Simulation summary

crystal	theory	remark	vibrational entropy S_vib at 300 K [k_B per atom]	ZPE [meV per atom]
amorphous Al78La12Sr10 oxide	r2SCAN+rVV10	a learned potential made the glass	1.96	82.5
amorphous As0.2Sb0.22Se0.26S0.32	r2SCAN+rVV10	a learned potential made the glass	4.74	29.3
amorphous Sb42Ge23Te35	r2SCAN+rVV10	a learned potential made the glass	5.64	19.9
amorphous In0.17Ge0.22Te0.61	r2SCAN+rVV10	a learned potential made the glass	5.74	19.3